Simulation summary

[GGA-PBEsol] Ga4 Si1 Sn3 (I-42m, No. 121): unit cell volume = 338.0 Å³, number of formula units Z = 2, volume per atom = 21.12 Å³
[rev-vdW-DF2] Nb1 Se2 (P63/mmc, No. 194): unit cell volume = 257.6 Å³, number of atoms in the cell = 12, volume per atom = 21.47 Å³